First-principles data

With PET-MAD-S 1.6 (machine-learned potential), we obtain for In<sub>2</sub>TlRbI<sub>2</sub>Cl<sub>2</sub> (P2/m) a unit cell volume (8 atoms) of 319.2 Å³.
Calculations on Cu16Hg7OsSi8Te24S8 (Cm) with r²SCAN+rVV10 yield a unit cell volume of 3191 Å³, a number of atoms in the cell of 128 and a volume per atom of 24.93 Å³.
With r2SCAN meta-GGA, we obtain for Zn<sub>3</sub>Mg<sub>2</sub>Si (R-3m) a unit cell volume (hexagonal axes) of 293.6 Å³ and a number of atoms in the cell of 18.
With r2SCAN meta-GGA, we obtain for LaYO3 (P-3m1) a unit cell volume (Z = 2) of 150.0 Å³.
With r2SCAN meta-GGA, we obtain for Os<sub>3</sub>NiLi<sub>2</sub>Si<sub>2</sub> (P-4m2) a unit cell volume (Z = 1) of 93.84 Å³.
Calculations on Hg3Te2F2 (I213) with DFT (PBEsol) yield a unit cell volume (28 atoms) of 702.5 Å³.
With PET-OMat-S (machine-learned potential), we obtain for CrCuSr<sub>2</sub>O<sub>3</sub>S (P4/nmm) a unit cell volume of 242.0 Å³, a number of atoms in the cell of 16 and a volume per atom of 15.12 Å³.
Calculations on Ru<sub>2</sub>Ni<sub>2</sub>CaBaGe<sub>4</sub> (C222) with vdW-DF3-opt1 yield a unit cell volume of 366.8 Å³, a number of formula units Z of 2 and a volume per atom of 18.34 Å³.